DFT results

crystal & symmetry & case & functional & result \\
\hline
In5 Ir2 La1 & Immm, #71 & - & r2SCAN & permittivity at 633 nm (ε1) 0.53; permittivity at 633 nm (ε2) 18 \\
Ag2 Ba1 Hf1 Se4 & I222, #23 & - & HSE06 & computed least direct gap 1.84 eV; computed band gap with spin-orbit coupling 1.45 eV; computed least direct gap with spin-orbit coupling 1.84 eV \\
Pt1 S1 Y2 & Cmcm, #63 & (010) face, S termination above Y & r2SCAN & work function 2.58 eV \\
C2 Cs1 Cu1 & P4/mmm, #123 & - & HSE06 & elastic constant C33 250.9 GPa; elastic constant C44 1.10 GPa; Poisson's ratio (Hill average) 0.302 \\